calcium pyroborate in P-1 by r2SCAN shifted to the HSE06 gap → refractive index at 589 nm for light polarized at 35° to a 1.60, refractive index at 589 nm for light polarized at 55° to a 1.67, refractive index at 589 nm in a direction 28° from the b axis 1.68